According to r²SCAN+rVV10, FeY4As4O in Pmmn has a net moment of 0.00 μB/formula unit.